DFT results

When Co₂SiO₄ (dicobalt silicate) (#62) is calculated with vdW-DF3-opt2, the energy of formation is -1.64 eV/atom. In experiments on it, the formation enthalpy is -1399 kJ/mol (298 K).

When Zr₂Co₃Ge₄ (#64) is calculated with r2SCAN meta-GGA, the energy of formation is -0.47 eV/atom.

We ran r2SCAN meta-GGA on In5Ga4 (C2/m) and found that its energy of formation is 0.06 eV/atom.

We ran r2SCAN meta-GGA on TmCu₂Ge₂ (#139) and found that its energy of formation is -0.52 eV/atom.

We ran DFT (PBEsol) on YNb₅C₆ (#12) and found that its energy of formation is -0.56 eV/atom.

When Ti₃Pt₂Si₃ (#63) is calculated with r2SCAN meta-GGA, the energy of formation is -0.93 eV/atom.

When AlGe8Sb (Pmn21) is calculated with r2SCAN+rVV10, the energy of formation is -0.02 eV/atom.

We ran r2SCAN+rVV10 on Y₃Te₂Se₂ (#65) and found that its energy of formation is -1.92 eV/atom.

When Sc3CuIn3Si2 (P-62m) is calculated with HSE06 hybrid DFT, the energy of formation is -0.46 eV/atom.

When CaCdOSe (#186) is calculated with MS1, the energy of formation is -1.69 eV/atom.

When Zr₆N₂O (#162) is calculated with DFT (PBEsol), the energy of formation is -1.50 eV/atom.

When Co₅Cu₂ (#71) is calculated with HSE06 hybrid DFT (remark: doubtful: it includes the strain energy of another functional's geometry), the energy of formation is 0.02 eV/atom.

We ran r2SCAN meta-GGA on CaAg10Zn2 (Fmmm) and found that its energy of formation is -0.09 eV/atom.

When Y₂LiSn (#123) is calculated with DFT (PBEsol), the energy of formation is -0.48 eV/atom.

We ran PET-OMat-S (machine-learned potential) on Rh3Ga2S2 (R-3m) and found that its energy of formation is -0.51 eV/atom.

We ran r2SCAN meta-GGA on ZnSeS₂ (#40) and found that its energy of formation is -0.34 eV/atom.

We ran r2SCAN meta-GGA on CaSb₂S₃O (#8) and found that its energy of formation is -1.10 eV/atom.

When LaMnSbO₆ (#163) is calculated with r2SCAN meta-GGA, the energy of formation is -2.43 eV/atom.

When Zr3Ti3Sn2Ge (P-62m) is calculated with r2SCAN+SOC, the energy of formation is -0.66 eV/atom.

We ran SevenNet-0 (machine-learned potential) on LaScGa₄ (#191) and found that its energy of formation is -0.62 eV/atom.

When Ca₁₀(AsO₄)₆S (#147) is calculated with r2SCAN meta-GGA, the energy of formation is -2.51 eV/atom.

We ran optB88-vdW on NbPt₆Sn (#123) and found that its energy of formation is -0.49 eV/atom.

We ran r2SCAN meta-GGA on cuprostibite (dicopper antimonide) and found that its energy of formation is 0.03 eV/atom. Experimentally, it has a formation enthalpy of -2.74 kcal/mol (298 K).

When IrCo₄Ni₃ (#156) is calculated with DFT (PBEsol), the energy of formation is 0.06 eV/atom.